r²SCAN run on La2MgZn6 in P-3m1 finished: states at the Fermi level per eV per atom of its element (La 5d) = 1.56, states at the Fermi level per eV per atom of its element (La 4f) = 0.13, states at the Fermi level per eV per atom of its element (Zn 3d) = 0.009
r2SCAN+rVV10 run on Ag2NbF8 in C2/m finished: states at the Fermi level per eV per atom of its element (Ag 4d) = 0.41, states at the Fermi level per eV per atom of its element (Nb 4d) = 0.005, states at the Fermi level per eV per atom of its element (F 2p) = 0.044
r²SCAN run on Mg3Pd2Zn9 in Immm finished: states at the Fermi level per eV per atom of its element (Pd 4d) = 0.18, states at the Fermi level per eV per atom of its element (Zn 3d) = 0.007
r2SCAN+rVV10 run on nickel selenide in R-3m finished: states at the Fermi level per eV per atom of its element (Ni 3d) = 0.80, states at the Fermi level per eV per atom of its element (Se 4p) = 0.59
r²SCAN run on ZrPtZnIn in F-43m finished: states at the Fermi level per eV per atom of its element (Zr 4d) = 0.62, states at the Fermi level per eV per atom of its element (Pt 5d) = 0.21, states at the Fermi level per eV per atom of its element (Zn 3d) = 0.007, states at the Fermi level per eV per atom of its element (In 5s) = 0.044, states at the Fermi level per eV per atom of its element (In 5p) = 0.23
r²SCAN run on CaCd4 in Immm finished: states at the Fermi level per eV per atom of its element (Ca 3d) = 0.53, states at the Fermi level per eV per atom of its element (Cd 4d) = 0.004
r²SCAN run on Hf6AlSn in P4/mmm finished: states at the Fermi level per eV per atom of its element (Hf 5d) = 0.74, states at the Fermi level per eV per atom of its element (Al 3p) = 0.43, states at the Fermi level per eV per atom of its element (Sn 5s) = 0.011, states at the Fermi level per eV per atom of its element (Sn 5p) = 0.49
r²SCAN run on Mg4RhSn2 in Cmmm finished: states at the Fermi level per eV per atom of its element (Rh 4d) = 0.34, states at the Fermi level per eV per atom of its element (Sn 5s) = 0.031, states at the Fermi level per eV per atom of its element (Sn 5p) = 0.44
r²SCAN run on Au2AsP2 in C2/m finished: states at the Fermi level per eV per atom of its element (Au 5d) = 0.007, states at the Fermi level per eV per atom of its element (As 4s) = 0.00, states at the Fermi level per eV per atom of its element (As 4p) = 0.001, states at the Fermi level per eV per atom of its element (P 3p) = 0.009
r²SCAN run on Zr2InN in Cmcm finished: states at the Fermi level per eV per atom of its element (Zr 4d) = 0.84, states at the Fermi level per eV per atom of its element (In 5s) = 0.042, states at the Fermi level per eV per atom of its element (In 5p) = 0.23, states at the Fermi level per eV per atom of its element (N 2p) = 0.12
r²SCAN run on YScIr2 in P4/mmm finished: states at the Fermi level per eV per atom of its element (Y 4d) = 0.14, states at the Fermi level per eV per atom of its element (Sc 3d) = 0.13, states at the Fermi level per eV per atom of its element (Ir 5d) = 0.31
r²SCAN run on ScNbSnC in P-6m2 finished: states at the Fermi level per eV per atom of its element (Sc 3d) = 0.49, states at the Fermi level per eV per atom of its element (Nb 4d) = 0.86, states at the Fermi level per eV per atom of its element (Sn 5s) = 0.060, states at the Fermi level per eV per atom of its element (Sn 5p) = 0.25, states at the Fermi level per eV per atom of its element (C 2p) = 0.11